Simulation summary

Crystal  Space group  Case  Theory  Remark  Formation energy [eV]
Ta<sub>5</sub>GaSi<sub>2</sub>  #140  point defect V<sub>Ta</sub><sup>×</sup> (4-fold site), 32-atom cell, from the pure elements  r²SCAN+SOC  -  3.78
Ba4ScNb3O12  Im-3m  neutral Nb vacancy, 40-atom cell, from the pure elements  r²SCAN+D3(BJ)-ATM  -  6.22
NbW<sub>2</sub>MoTe<sub>8</sub>  #156  point defect Nb<sub>Te</sub><sup>×</sup> (site 4 of 8), 36-atom cell, from the pure elements  OFR2  doubtful: it includes the strain energy of another functional's geometry  3.02
In<sub>6</sub>GaP<sub>4</sub>As<sub>3</sub>  #8  point defect V<sub>As</sub><sup>×</sup> (next to 1 Ga and 3 In), 42-atom cell, from the pure elements  GGA-PBEsol  -  2.24
Pd<sub>2</sub>ZrGa  #225  point defect V<sub>Pd</sub><sup>×</sup>, Pd-rich  r²SCAN  Another defect let the crystal relax to a form that is 8 meV per atom lower, so the crystal may be unstable, though in a metal so small a gain may come from the sampling of k-points  0.97
PbLa<sub>2</sub>Se<sub>4</sub>  #122  point defect V<sub>La</sub><sup>×</sup>, La-rich  r²SCAN+rVV10  -  7.98
Si<sub>6</sub>CGe<sub>5</sub>  #21  point defect V<sub>Ge</sub><sup>×</sup> (site 2 of 3), 24-atom cell, from the pure elements  HSE  doubtful: it includes the strain energy of another functional's geometry  3.66
Sc2Ir3Sn2  R3m  neutral Ir vacancy (site 3 of 3), 28-atom cell, from the pure elements  r²SCAN  -  0.89
NiCu<sub>2</sub>  #164  point defect Cu<sub>Ni</sub><sup>×</sup>, 27-atom cell, Cu-rich  HSE  doubtful: it includes the strain energy of another functional's geometry  -1.96
GaAl<sub>3</sub>As<sub>4</sub>  #156  point defect Ga<sub>As</sub><sup>×</sup> (site 7 of 8), 64-atom cell, from the pure elements  MACE-MPA-0 (machine-learned potential)  -  1.99
ScIn<sub>2</sub>Hf<sub>4</sub>N<sub>7</sub>  #12  point defect V<sub>Hf</sub><sup>×</sup> (site 1 of 2), 28-atom cell, from the pure elements  GGA-PBEsol  -  2.62
RbCrSnSe<sub>4</sub>  #6  point defect V<sub>Se</sub><sup>×</sup> (site 3 of 4), 28-atom cell, from the pure elements  r²SCAN+rVV10  -  2.42
CsVI3  P63/mmc  neutral V vacancy, 30-atom cell, from the pure elements  GGA-PBEsol  not the ground state  -0.70
orthorhombic WO<sub>3</sub>  #60  point defect V<sub>O</sub><sup>×</sup>, site 8d at 0.22 0.49 0.01, O-rich  r²SCAN  -  3.62
GeSi<sub>7</sub>  #31  point defect Si<sub>i</sub><sup>×</sup>, 32-atom cell, Si-rich  GGA-PBEsol  -  3.13
Tl2HgSnTe4  I-42m  neutral Te vacancy, Te-rich  r²SCAN+rVV10  -  1.03
AuSn<sub>4</sub>Sb<sub>3</sub>  #31  point defect Au<sub>Sn</sub><sup>×</sup> (site 1 of 3), 32-atom cell, from the pure elements  PET-OMat-S (machine-learned potential)  -  0.22
MgZn<sub>7</sub>S<sub>5</sub>Se<sub>3</sub>  #8  point defect V<sub>Zn</sub><sup>×</sup> (site 1 of 7), 32-atom cell, from the pure elements  HSE  doubtful: it includes the strain energy of another functional's geometry  4.56
WMo<sub>3</sub>Se<sub>5</sub>Te<sub>3</sub>  #6  point defect V<sub>Se</sub><sup>×</sup> (site 3 of 5), 24-atom cell, from the pure elements  rVV10  -  3.03